Ti3InN (Pmmm)
functional: WC
unit-cell volume (5 atoms): 74.23 Å³

Zn2SSe (P3m1)
functional: PET-OMat-S (machine-learned potential)
unit-cell volume: 87.60 Å³
number of formula units Z: 1
volume per atom: 21.90 Å³

omega-titanium
functional: GGA-PBEsol
unit-cell volume (3 atoms): 49.16 Å³

NaSrHgBi (F-43m)
functional: HSE06 hybrid DFT
unit-cell volume (Z = 4): 496.7 Å³

LiAgF2 (R-3m)
functional: GGA-PBE
unit-cell volume (hexagonal axes, 12 atoms): 151.5 Å³

TaNbCSi (R3m)
functional: GGA-PBEsol
unit-cell volume (hexagonal axes, Z = 3): 166.4 Å³

In2AlPAs2 (Cm)
functional: r2SCAN meta-GGA
unit-cell volume (12 atoms): 306.4 Å³
volume per atom: 25.53 Å³

C13H14ClN3O3 (P-1)
functional: r2SCAN+rVV10
unit-cell volume: 621.5 Å³
number of atoms in the cell: 68

K2ReH9 (potassium nonahydridorhenate) (P-62m)
functional: vdW-DF3-opt2
unit-cell volume (Z = 3): 418.7 Å³
volume per atom: 11.63 Å³

O1-CoO2 (P-3m1)
functional: LDA+U
unit-cell volume: 28.63 Å³
number of formula units Z: 1
volume per atom: 9.545 Å³

rhombohedral potassium iodate
functional: r2SCAN meta-GGA
unit-cell volume (hexagonal axes): 268.1 Å³
number of formula units Z: 3
volume per atom: 17.87 Å³

CsNbB2O6 (Pmn21)
functional: vdW-DF-cx
unit-cell volume: 293.4 Å³
number of formula units Z: 2